Computed values

## monoclinic Fe3Al8 (001) surface (C2/c, No. 15), top layer Al, then Fe, Al and Al
r2SCAN meta-GGA results
on-site magnetic moment μ of the outermost Fe atoms: 2.36 μB

## tetragonal Fe5Si2B (110) surface (I4/mcm, No. 140), top layer a half layer of Fe2Si2, then 2 Fe
r2SCAN meta-GGA results
on-site magnetic moment μ of the outermost Fe atoms: 2.94 μB

## KIrF6 (R-3), (02-21) surface, ending in F over half a plane of K and F
r2SCAN meta-GGA results
on-site magnetic moment μ of the outermost Ir atoms: 0.88 μB

## GdCoSi2 (Cmcm), (010) surface, ending in Si over Gd
r2SCAN meta-GGA results
on-site magnetic moment μ of the outermost Gd atoms: 7.10 μB

## orthorhombic TiNbSn (010) surface (Cmcm, No. 63), top layer Ti, then Sn
r2SCAN meta-GGA results
on-site magnetic moment μ of the outermost Ti atoms: 0.85 μB